First-principles data

compound  symmetry  case  functional  work function Φ [eV]
BiInTi₄N₂ (112̄0) surface  P6̄m2, No. 187  4.8 Å slab  hybrid DFT (HSE06)  3.79
RuMoV₂ (221) surface  Fm3̄m, No. 225  -  r2SCAN+rVV10  4.11
Ba4InO  I41/a  (001) surface, 18.0 Å film  r2SCAN+rVV10  2.13
Rh₄Sc₃Li (022̄1) surface  R3̄m, No. 166  -  DFT (r2SCAN)  3.55
Gd₂Sb (114) surface  I4/mmm, No. 139  -  r2SCAN+rVV10  3.34
BaNb7O9  P4/mmm  (001) surface, ending in BaO over 2 O  DFT (r2SCAN)  1.13
SnCuTi (0001) surface  P6₃mc, No. 186  outermost layer half a plane of Ti, subsurface Sn  DFT (r2SCAN)  3.47
Pd3Ge  Pnma  (021) surface  DFT (r2SCAN)  4.71
Hg₂Rb (011) surface  Imma, No. 74  outermost layer Hg, subsurface Hg and Rb  DFT (r2SCAN)  2.67
ordered NiGe₀.₇₅Si₀.₂₅ (101̄) surface  Pm, No. 6  outermost layer half a plane of Ge, subsurface Ge and Ni  DFT (r2SCAN)  4.69
Cu₃Ba₂P₄ (110) surface  Ibam, No. 72  outermost layer Ba, subsurface P  DFT (r2SCAN)  2.28
LaRhAsF  P4/nmm  (101) surface, 10.9 Å film  DFT (LDA)  2.87
MnTaTi₂ (110) surface  P4/mmm, No. 123  8.4 Å slab  DFT (r2SCAN)  4.51
GaNi₂Sc (100) surface  Fm3̄m, No. 225  outermost layer 2 Ni, subsurface ScGa  DFT (r2SCAN)  4.56
Ba4InBi4  P42/nmc  (210) surface  DFT (r2SCAN)  3.44
Al₃Au₂IrZr₂Hf (100) surface  Amm2, No. 38  outermost layer Au₂Al₃, subsurface HfZr₂Ir  DFT (r2SCAN)  4.72